Computed values

InGaAlSb3 in Imm2 by LDA → volume of the conventional unit cell (Z = 2) 363.0 Å³
orthorhombic ordered Sn$_{0.5}$Si$_{0.5}$O$_2$ in C222$_1$, No. 20 by PBEsol → volume of the conventional unit cell 387.5 Å³, number of atoms in the cell 24
tetragonal molybdenum iron arsenide (MoFe$_6$As$_4$) in I4mm, No. 107 by r²SCAN → volume of the conventional unit cell (44 atoms) 769.1 Å³
triclinic MgSc$_2$WO$_4$N$_2$ in P1, No. 1 by r²SCAN → volume of the conventional unit cell (10 atoms) 114.1 Å³, volume per atom 11.41 Å³
rhombohedral Ba-Rh-Cd compound BaRh$_2$Cd in R-3m, No. 166 by PET-OMat-S (machine-learned potential) → volume of the conventional unit cell (hexagonal axes) 318.1 Å³, number of formula units Z 3
rhombohedral ordered Cd$_{0.25}$Hg$_{0.75}$Te in R3m, No. 160 by LAK → volume of the conventional unit cell (hexagonal axes, 24 atoms) 908.7 Å³
tetragonal strontium osmium germanide (SrOs$_2$Ge$_2$) in I4/mmm, No. 139 by r²SCAN → volume of the conventional unit cell (10 atoms) 190.9 Å³
monoclinic magnesium cadmium mercury sulfide (MgCd$_4$HgS$_6$) in Cm, No. 8 by SevenNet-0 (machine-learned potential) → volume of the conventional unit cell (Z = 2) 621.2 Å³